Task: estimate the r2SCAN+SOC result for Mn3 Ni1 Sc2 (space group C2/m, no. 12).
Answer: orbital magnetic moment of nickel with spins along the b axis 0.009 μ_B

Task: estimate the r2SCAN+SOC result for Br4 Cl2 K2 Mn1 (space group I4/mmm, no. 139).
Answer: Mn orbital moment for magnetization along the c axis 0.047 μ_B, orbital magnetic moment of manganese with spins along [110] 0.017 μ_B and orbital magnetic moment of bromine with spins along [110] 0.007 μ_B

Task: estimate the r2SCAN+SOC result for Al1 Mn2 Ni1 (space group I-4m2, no. 119).
Answer: Ni orbital moment for magnetization along the c axis 0.025 μ_B

Task: estimate the r2SCAN+SOC result for La2 Ni9 Sc1 (space group R-3m, no. 166).
Answer: La orbital moment for magnetization along the c axis -0.002 μ_B, orbital moment μ_L of La for spins parallel to the a axis -0.001 μ_B and orbital moment μ_L of Sc for spins parallel to the a axis -0.002 μ_B